First-principles data

r²SCAN gives HgBeSe2 (I-42d) a crystal density of 6.82 g/cm^3, a formation energy with respect to competing phases of 30 meV atom⁻¹ and an atomisation energy per atom of 2.90 eV atom⁻¹.

r²SCAN predicts that hexagonal delafossite YCuO2 has a crystal density of 5.00 g/cm^3, a formation energy with respect to competing phases of 20 meV atom⁻¹ and an atomisation energy per atom of 6.02 eV atom⁻¹.

r²SCAN gives Ba2Au4Ga3Ge (P-4m2) a crystal density of 9.77 g/cm^3.

r²SCAN gives Sr4Ir2Pt2C3N (Fmmm) a crystal density of 8.313 g/cm^3, an avg. NN distance rNN of 2.179 Å, an a-axis length of 7.618 Å, a b of 7.674 Å, a lattice parameter c of 16.06 Å and an average distance between N and its 2 nearest neighbours of 1.931 Å.

r²SCAN gives alpha-MgAgSb a crystal density of 6.27 g/cm^3, a formation energy with respect to competing phases of 23 meV atom⁻¹ and an atomisation energy per atom of 2.64 eV atom⁻¹.

GGA-PBEsol gives Sb2O2S (C2/c) a crystal density of 5.501 g/cm^3, an avg. NN distance rNN of 2.171 Å, an a-axis length of 10.13 Å, a b of 6.030 Å, a lattice parameter c of 6.607 Å and an interaxial angle β in the conventional cell of 113.1 °.

r²SCAN+rVV10 predicts that CoSn2 (I4/mcm) has a crystal density of 9.16 g/cm^3, a formation energy with respect to competing phases of 54 meV atom⁻¹, an atomisation energy per atom of 3.92 eV atom⁻¹ and a density of states at the Fermi energy of 0.29 per eV per atom.

r²SCAN predicts that NaCd2AlS4 (I-42m) has a crystal density of 3.485 g/cm^3, an avg. NN distance rNN of 2.387 Å, an a-axis length of 6.075 Å, a lattice parameter c of 10.41 Å and an average of the 4 shortest interatomic distances from the Cd site of 2.555 Å.

r²SCAN predicts that La2Pt4Ga3Sb (P-4m2) has a crystal density of 11.3 g/cm^3.

r²SCAN+rVV10 predicts that Tl4HgPdSe4 (I-4) has a crystal density of 8.49 g/cm^3, a formation energy with respect to competing phases of 83 meV atom⁻¹ and an atomisation energy per atom of 2.86 eV atom⁻¹.

r²SCAN gives AgBiSeF2 (Cmcm) a crystal density of 6.63 g/cm^3.

r²SCAN gives non-crystalline Ni62N23Mo15 (remark: a learned potential made the glass) a volumetric mass density of 8.31 g/cm^3.

In the lab, SiC (phase not stated) shows a density of 3.2 g/cm³ (fiber) and a cohesive energy of 6.34 eV per atom (bulk 3D crystal). r²SCAN gives SiC (Pa-3) a crystal density of 3.34 g/cm^3, a formation energy with respect to competing phases of 509 meV atom⁻¹ and an atomisation energy per atom of 5.93 eV atom⁻¹.

r²SCAN predicts that a-Fe63Si19P18 (remark: a learned potential made the glass) has a mass per unit volume of 6.537 g/cm^3, an average coordination number Z of 11.46, an average bond length d_avg of 2.523 Å and a per-atom formation energy of -0.134 eV atom⁻¹.

Measurements on AgAsS2 (R-3) find a density of 4.77 g/cm³ (trechmannite, synthetic, X-ray density). r²SCAN predicts that trechmannite AgAsS2 has a crystal density of 4.64 g/cm^3, a formation energy with respect to competing phases of -8 meV atom⁻¹ and an atomisation energy per atom of 3.07 eV atom⁻¹.

r²SCAN+rVV10 gives non-crystalline Al2O3-B2O3 (43 mol% B2O3, balance Al2O3) (remark: a learned potential made the glass) a mass per unit volume of 2.640 g/cm^3, an elastic modulus (E) of 101.423 GPa, a mean cation coordination number of 3.946, an average bond length d_avg of 1.669 Å and a per-atom formation energy of -2.905 eV atom⁻¹.

r²SCAN gives Ta2GaN (P6_3/mmc) a crystal density of 13.59 g/cm^3, a formation energy with respect to competing phases of 132 meV atom⁻¹, an atomisation energy per atom of 6.60 eV atom⁻¹ and a density of states at the Fermi energy of 0.29 per eV per atom.

r²SCAN gives TcAlSi (I4mm) a crystal density of 6.34 g/cm^3 and an atomisation energy per atom of 5.51 eV atom⁻¹.

r²SCAN gives PtCu6Tl (P-6m2) a crystal density of 12.11 g/cm^3, an avg. NN distance rNN of 2.585 Å, an a-axis length of 5.348 Å, a lattice parameter c of 4.324 Å and an average of the 12 shortest interatomic distances from the Tl site of 2.696 Å.

r²SCAN predicts that CuBe7Al (I4_1md) has a crystal density of 3.13 g/cm^3, a formation energy with respect to competing phases of 32 meV atom⁻¹, an atomisation energy per atom of 3.82 eV atom⁻¹ and a density of states at the Fermi energy of 0.11 per eV per atom.

r²SCAN+U+rVV10 gives AlVTe2O8 (P2_1/c) a crystal density of 5.04 g/cm^3 and a formation energy with respect to competing phases of 22 meV atom⁻¹.

r²SCAN+rVV10 gives B2S2O9 (C2) a crystal density of 2.81 g/cm^3, a formation energy with respect to competing phases of -56 meV atom⁻¹ and an atomisation energy per atom of 5.20 eV atom⁻¹.

r²SCAN+rVV10 gives non-crystalline Te59Se22As19 a mass per unit volume of 5.271 g/cm^3, an elastic modulus (E) of 18.025 GPa, an average coordination number Z of 2.287, an average bond length d_avg of 2.653 Å and a per-atom formation energy of 0.078 eV atom⁻¹.

r²SCAN+rVV10 gives non-crystalline Ta2O5-Y2O3-TiO2 (molar ratio 55.7:33:11.3) (remark: a learned potential made the glass) a volumetric mass density of 7.04 g/cm^3.

r²SCAN gives BaCaSn2Te2O12 (P2_1) a crystal density of 6.00 g/cm^3, a formation energy with respect to competing phases of 72 meV atom⁻¹ and an atomisation energy per atom of 4.61 eV atom⁻¹.

r²SCAN+rVV10 predicts that CrZr2AsSe4 (P3m1) has a crystal density of 5.61 g/cm^3, a formation energy with respect to competing phases of 28 meV atom⁻¹, an atomisation energy per atom of 4.95 eV atom⁻¹ and a density of states at the Fermi energy of 0.16 per eV per atom.

r²SCAN gives PaOs3B (Pm-3m) a crystal density of 18.12 g/cm^3, a formation energy with respect to competing phases of 15 meV atom⁻¹, an atomisation energy per atom of 7.79 eV atom⁻¹ and a density of states at the Fermi energy of 0.24 per eV per atom.

r²SCAN+rVV10 predicts that GeSiN2S (C2) has a crystal density of 3.60 g/cm^3 and an atomisation energy per atom of 5.00 eV atom⁻¹.

r²SCAN predicts that CeDyZn2As2O2 (P4mm) (remark: 4f levels left out) has a crystal density of 7.19 g/cm^3 and a net magnetic moment excluding Dy 4f moments of 1 μB per formula unit.

r²SCAN gives K2CdZn2GeTe6 (C2/c) a crystal density of 4.61 g/cm^3, a formation energy with respect to competing phases of 25 meV atom⁻¹ and an atomisation energy per atom of 2.59 eV atom⁻¹.

r²SCAN predicts that LaYGa2O6 (C2/c) has a crystal density of 5.51 g/cm^3, a formation energy with respect to competing phases of 24 meV atom⁻¹ and an atomisation energy per atom of 6.06 eV atom⁻¹.

r²SCAN predicts that a-Zr64W36 (remark: a learned potential made the glass) has a mass per unit volume of 10.050 g/cm^3, an average coordination number Z of 12.58, an average bond length d_avg of 3.092 Å and a per-atom formation energy of 0.210 eV atom⁻¹.